Compound & Symmetry & Case & Method & Remark & Result \\
\hline
ferroelectric orthorhombic HfO$_2$ & - & Si$_\text{Hf}$–V$_\text{Hf}$ center & DFT-HSE06 & the host may rearrange around Si_Hf–v_Hf(0) & spin magnetic moment in the 0 charge state 0 Bohr magnetons \\
alpha-Ge & - & In$_\text{Ge}$–Li$_\text{i}$ center & DFT-HSE06 & - & spin magnetic moment in the 0 charge state 0 Bohr magnetons \\
indium gallium zinc oxide InGaZnO$_4$ & P2/m & N$_\text{O}$–W$_\text{In}$ center, ordered alloy & DFT-HSE06 & N_O–W_In(+7) has rearranged away from the named sites; N_O–W_In(+7) may not be converged & spin magnetic moment in the +7 charge state 1 Bohr magnetons \\
Si2N2O & Cmc21 & vacancy of N next to interstitial H & DFT-HSE06 & v_N–H_i(0) can rearrange into a lower defect; v_N–H_i can rearrange into a lower defect & spin magnetic moment in the 0 charge state 0 Bohr magnetons \\
β-Si$_3$N$_4$ & - & point defect Hf$_\text{Si}$ & DFT-HSE06 & - & spin magnetic moment in the 0 charge state 0 Bohr magnetons; spin magnetic moment in the -1 charge state 1 Bohr magnetons \\
θ-Al$_2$O$_3$ & C2/m & F$_\text{O}$–Mg$_\text{Al}$ center & DFT-HSE06 & - & spin magnetic moment in the +1 charge state 1 Bohr magnetons; spin magnetic moment in the 0 charge state 0 Bohr magnetons; spin magnetic moment in the -2 charge state 0 Bohr magnetons \\
wurtzite AlN & - & point defect Mg$_\text{Al}$ & DFT-HSE06 & - & spin magnetic moment in the 0 charge state 1 Bohr magnetons; spin magnetic moment in the -1 charge state 0 Bohr magnetons \\
diamond cubic Si & Fd-3m & Ge on Si's site & DFT-HSE06 & - & spin magnetic moment in the 0 charge state 0 Bohr magnetons \\
α-quartz SiO2 & P3221 & N on O's site next to S on O's site & DFT-HSE06 & the host may rearrange around N_O–S_O(+2) & spin magnetic moment in the +2 charge state 1 Bohr magnetons \\
zincite (ZnO) & - & point defect Zn$_\text{i}$ & DFT-HSE06 & - & spin magnetic moment in the +2 charge state 0 Bohr magnetons \\
zinc-blende GaAs & - & Se$_\text{As}$–Sn$_\text{Ga}$ center & DFT-HSE06 & - & spin magnetic moment in the +2 charge state 0 Bohr magnetons; spin magnetic moment in the 0 charge state 0 Bohr magnetons \\
wurtzite GaN & - & C$_\text{N}$–Si$_\text{Ga}$ center & DFT-HSE06 & - & spin magnetic moment in the +1 charge state 1 Bohr magnetons; spin magnetic moment in the 0 charge state 0 Bohr magnetons \\